BaCu2Se2 (I4/mmm, no. 139)
functional: GGA-PBEsol
entropy at 298.15 K: 218.60 J/(mol K)

B1 lithium hydride (LiH)
functional: PET-OMAD-S (machine-learned potential)
remark: doubtful
mean linear thermal expansion coefficient at 300 K: 10.48 10⁻⁶/K
mean Grüneisen parameter at 300 K: 0.421
heat capacity at constant pressure at 300 K: 27.56 J/(mol K)
entropy at 298.15 K: 18.658 J/(mol K)
observed: linear thermal expansion coefficient 35.2 10⁻⁶/K (NaCl type, 293 K, true coefficient, dilatometry), heat capacity 27.9 J/(mol K) (298.15 K), standard entropy 20 J/(mol K) (298.15 K)

half-Heusler LuNiSb (F-43m)
functional: GGA-PBEsol
mean linear thermal expansion coefficient at 300 K: 10.25 10⁻⁶/K
mean Grüneisen parameter at 300 K: 1.650
heat capacity at constant pressure at 300 K: 72.69 J/(mol K)
entropy at 298.15 K: 106.83 J/(mol K)

galena (lead sulphide) (PbS) (Fm-3m, no. 225), at 3 GPa
functional: PET-OMAD-S (machine-learned potential)
mean linear thermal expansion coefficient at 300 K: 16.62 10⁻⁶/K
mean Grüneisen parameter at 300 K: 2.008
heat capacity at constant pressure at 300 K: 49.58 J/(mol K)
entropy at 298.15 K: 86.78 J/(mol K)
observed: PbS (Fm-3m) at ambient pressure: heat capacity 49.4 J/(mol K); PbS (NaCl type, Fm-3m) at ambient pressure: Grüneisen parameter 2; PbS (cubic, Fm-3m) at ambient pressure: linear thermal expansion coefficient 20.3 10⁻⁶/K, standard entropy 91 J/(mol K)

rock salt sodium bromide (NaBr)
functional: PET-OMAD-S (machine-learned potential)
mean linear thermal expansion coefficient at 300 K: 40.63 10⁻⁶/K
mean Grüneisen parameter at 300 K: 1.656
heat capacity at constant pressure at 300 K: 51.54 J/(mol K)
entropy at 298.15 K: 86.72 J/(mol K)
observed: linear thermal expansion coefficient 43 10⁻⁶/K (NaCl type), Grüneisen parameter 1.57 (298 K), heat capacity 51.38 J/(mol K) (298 K), standard entropy 86.82 J/(mol K) (single crystal, 298.15 K, low-temperature calorimetry)

LiMgNi2H6 (Fm-3m, no. 225)
functional: PBEsol, harmonic
ratio of the lowest phonon gap's upper edge to its lower (1 if there is no gap) by PBEsol: 2
zero-point energy by PBEsol: 122.2 meV per atom
vibrational entropy at 298 K by PBEsol: 134 J/(mol K)
harmonic heat capacity at 298 K by PBEsol: 144 J/(mol K)

AgNiPt2O6 (Immm, no. 71)
functional: PET-OMat, harmonic, on a structure that the potential relaxed and DFT didn't
ratio of the lowest phonon gap's upper edge to its lower (1 if there is no gap) by a learned potential: 1
zero-point energy by a learned potential: 65.8 meV per atom
vibrational entropy at 298 K by a learned potential: 197 J/(mol K)

AlB2-type LuB2 (P6/mmm)
functional: GGA-PBEsol
mean linear thermal expansion coefficient at 300 K: 5.984 10⁻⁶/K
mean Grüneisen parameter at 300 K: 1.255
heat capacity at constant pressure at 300 K: 53.31 J/(mol K)
entropy at 298.15 K: 49.86 J/(mol K)

BaAgBi (P6_3/mmc, no. 194)
functional: GGA-PBEsol
lowest optical phonon at the zone centre (negative if imaginary): 26.66 cm⁻¹
mean linear thermal expansion coefficient at 300 K: 14.59 10⁻⁶/K
thermal expansion coefficient across the c axis at 300 K: 14.77 10⁻⁶/K
thermal expansion coefficient along the c axis at 300 K: 14.23 10⁻⁶/K
mean Grüneisen parameter at 300 K: 1.245
heat capacity at constant pressure at 300 K: 75.03 J/(mol K)

ordered Ga0.75Al0.25P (P-4m2, no. 115)
functional: GGA-PBEsol
lowest optical phonon at the zone centre (negative if imaginary): 84.49 cm⁻¹
mean linear thermal expansion coefficient at 300 K: 4.499 10⁻⁶/K
mean Grüneisen parameter at 300 K: 0.649
heat capacity at constant pressure at 300 K: 43.16 J/(mol K)
entropy at 298.15 K: 49.98 J/(mol K)

KCu4In4 (I4/m, no. 87), element: K
functional: a learned potential, harmonic, on a structure that the potential relaxed and DFT didn't
ratio of the lowest phonon gap's upper edge to its lower (1 if there is no gap) by a learned potential: 1
zero-point energy by a learned potential: 21.1 meV per atom
vibrational entropy at 298 K by a learned potential: 399.6 J/(mol K)
mean frequency of K's vibrations by a learned potential: 71 cm⁻¹
root-mean-square displacement of K along one axis at 298 K by a learned potential: 0.210 Å

chalcopyrite silver aluminium telluride (AgAlTe2)
functional: GGA-PBEsol
lowest optical phonon at the zone centre (negative if imaginary): 31.87 cm⁻¹
mean linear thermal expansion coefficient at 300 K: 5.453 10⁻⁶/K
mean Grüneisen parameter at 300 K: 0.626
heat capacity at constant pressure at 300 K: 94.68 J/(mol K)
entropy at 298.15 K: 166.32 J/(mol K)

LaY3S4 (Pm-3m)
functional: GGA-PBEsol
mean linear thermal expansion coefficient at 300 K: 11.10 10⁻⁶/K
mean Grüneisen parameter at 300 K: 1.839
heat capacity at constant pressure at 300 K: 189.60 J/(mol K)
entropy at 298.15 K: 247.36 J/(mol K)

SrCdSbH (P4/nmm, no. 129)
functional: PET-OMAD, quasi-harmonic to first order, at constant pressure, on a structure that the potential relaxed and DFT didn't
heat capacity at constant pressure at 300 K by a learned potential: 87.2 J/(mol K)

Li2PtSb (F-43m, no. 216), element: Sb
functional: PBEsol, harmonic, at constant volume
harmonic heat capacity at 298 K by PBEsol: 89.2 J/(mol K)

CdZn2S2Te (P3m1)
functional: PET-OMAD-S (machine-learned potential)
entropy at 298.15 K: 218.16 J/(mol K)